Simulation summary

compound	symmetry	theory	result
C12H19BiN2O4S	Pc	r2SCAN+rVV10	electrons per atom (filled shells, N 2p) 3.1; band centre from the valence band top (filled shells, N 2p) -4.09 eV; electrons per atom (filled shells, H 1s) 0.7; band centre from the valence band top (filled shells, H 1s) -4.86 eV; electrons per atom (filled shells, Bi 6s) 1.8; band centre from the valence band top (filled shells, Bi 6s) -8.37 eV
CuCoPdS4	Imma	r2SCAN	electrons per atom (filled shells, Cu 3d) 9.6; band centre from the Fermi level (filled shells, Cu 3d) -2.56 eV; electrons per atom (filled shells, Pd 4d) 8.5; band centre from the Fermi level (filled shells, Pd 4d) -4.47 eV; electrons per atom (filled shells, Co 3d) 7.6; band centre from the Fermi level (filled shells, Co 3d) -2.09 eV
Nb3Fe4B7	Cmcm	r2SCAN	electrons per atom (filled shells, Nb 4d) 4.1; band centre from the Fermi level (filled shells, Nb 4d) -3.66 eV; electrons per atom (filled shells, Fe 3d) 6.8; band centre from the Fermi level (filled shells, Fe 3d) -2.75 eV; electrons per atom (filled shells, B 2p) 2.6; band centre from the Fermi level (filled shells, B 2p) -5.06 eV
RuCuGa2	Cmme	r2SCAN	electrons per atom (filled shells, Ru 4d) 7.5; band centre from the Fermi level (filled shells, Ru 4d) -2.22 eV; electrons per atom (filled shells, Cu 3d) 9.7; band centre from the Fermi level (filled shells, Cu 3d) -3.09 eV; electrons per atom (filled shells, Ga 4s) 1.0; band centre from the Fermi level (filled shells, Ga 4s) -7.05 eV
L10 PdPt	P4/mmm	r2SCAN	electrons per atom (filled shells, Pd 4d) 9.2; band centre from the Fermi level (filled shells, Pd 4d) -2.81 eV; electrons per atom (filled shells, Pt 5d) 8.9; band centre from the Fermi level (filled shells, Pt 5d) -3.14 eV
RbNpCl2F6	Immm	r2SCAN+rVV10	electrons per atom (filled shells, Cl 3p) 4.8; band centre from the valence band top (filled shells, Cl 3p) -3.53 eV; electrons per atom (filled shells, F 2p) 5.4; band centre from the valence band top (filled shells, F 2p) -3.95 eV
Gd3NiPdAgIn3	P-6	r2SCAN	electrons per atom (filled shells, Gd 5d) 2.1; band centre from the Fermi level (filled shells, Gd 5d) -2.25 eV; electrons per atom (filled shells, Gd 4f) 7.0; band centre from the Fermi level (filled shells, Gd 4f) -5.55 eV; electrons per atom (filled shells, Ni 3d) 8.9; band centre from the Fermi level (filled shells, Ni 3d) -1.58 eV
SrNi9P5	P63/mmc	r2SCAN	electrons per atom (filled shells, Ni 3d) 8.9; band centre from the Fermi level (filled shells, Ni 3d) -2.45 eV; electrons per atom (filled shells, P 3p) 3.9; band centre from the Fermi level (filled shells, P 3p) -5.18 eV
V6PtAu	Pm-3	r2SCAN	electrons per atom (filled shells, V 3d) 4.0; band centre from the Fermi level (filled shells, V 3d) -1.67 eV; electrons per atom (filled shells, Pt 5d) 8.8; band centre from the Fermi level (filled shells, Pt 5d) -4.69 eV; electrons per atom (filled shells, Au 5d) 9.4; band centre from the Fermi level (filled shells, Au 5d) -6.11 eV
SrFe2F6	C2/m	r2SCAN+U	electrons per atom (filled shells, Fe 3d) 6.1; band centre from the valence band top (filled shells, Fe 3d) -3.31 eV; electrons per atom (filled shells, F 2p) 5.8; band centre from the valence band top (filled shells, F 2p) -5.17 eV
RbPuSbO6	Imma	r2SCAN	electrons per atom (filled shells, Rb 4p) 6.0; band centre from the valence band top (filled shells, Rb 4p) -9.87 eV; electrons per atom (filled shells, Pu 6d) 1.6; band centre from the valence band top (filled shells, Pu 6d) -3.95 eV; electrons per atom (filled shells, Pu 5f) 4.7; band centre from the valence band top (filled shells, Pu 5f) -2.10 eV
In4CrCl7	C2/m	r2SCAN+U+rVV10	electrons per atom (filled shells, In 5s) 1.7; band centre from the Fermi level (filled shells, In 5s) -3.42 eV; electrons per atom (filled shells, In 5p) 1.0; electrons per atom (filled shells, Cr 3d) 4.5; band centre from the Fermi level (filled shells, Cr 3d) -3.28 eV; electrons per atom (filled shells, Cl 3p) 5.4